Calculated properties

Q: What does rev-vdW-DF2 give for ZnIn2Te4 (I-4)?
A: The unit cell volume (Z = 2) is 472.8 Å³.